DFT results

| Compound | Space group | Case | Functional | Result |
|---|---|---|---|---|
| Na5Y4Si4O16F | I-4 | - | r2SCAN | theoretical band gap Eg 5.69 eV |
| tetragonal TaSiC2 | P-4m2 | - | PBEsol | stiffness matrix element C13 149.7 GPa; stiffness matrix element C33 341.5 GPa; stiffness matrix element C44 68.12 GPa; isotropically averaged Drude plasma energy 4.661 eV; intraband plasma frequency ωp (E ∥ ab) 5.055 eV; ħω_p,c 3.751 eV |
| WS2-based alloy (MoS2 fraction: 5%, dopant: Nb, doping level: 10^20.6/cm³, growth temp.: 1100 °C, anion share: 0.87) | - | - | HSE06 defect energies with mass action | log10 of the hole concentration in cm⁻³ 20.60; dopant chemical potential relative to saturation -0.0717 eV |
| TaNbS | P4/nmm | - | LDA | volumetric mass density 10.55 g/cm3; total density of states (TDOS) at EF 0.56 per eV per atom |
| tetragonal Ru2GeSi | P4/mmm | - | PET-OMat-S (machine-learned potential) | bulk modulus B0 226 GPa |
| CuAu-ordered InGaP2 | P-4m2 | +1% biaxial strain in the (001) plane | PBEsol | polycrystalline longitudinal elastic wave velocity vl 5.268 km s⁻¹; aggregate shear-wave velocity VS 2.979 km s⁻¹; Debye temperature (elastic) 347.5 K |
| rhombohedral K3AcI6 | R-3 | - | r2SCAN+rVV10 | magnetization M 0.00 μB/atom |
| hexagonal AuNbS2 | P6_3/mmc | - | r2SCAN | volumetric mass density 7.82 g/cm3; formation energy with respect to competing phases -46 meV atom⁻¹; energy of cohesion 4.90 eV atom⁻¹; total density of states (TDOS) at EF 0.04 per eV per atom |
| monoclinic TlAu2(CN)3 | Cm | - | r2SCAN | volumetric mass density 6.32 g/cm3; energy of cohesion 4.81 eV atom⁻¹ |
| orthorhombic Nb4CN3 | Imm2 | +1.2% uniaxial strain along [010] | MACE-MPA-0 (machine-learned potential) | strain energy per atom 2.795 meV atom⁻¹; uniaxial stress (tension positive) 6.726 GPa |
| Cr2ZrO8 | P-3m1 | no spin | r2SCAN+rVV10 | volumetric mass density 3.57 g/cm3; energy of cohesion 5.59 eV atom⁻¹ |
| monoclinic RbHClF | Cm | - | PBEsol | volumetric mass density 2.39 g/cm3 |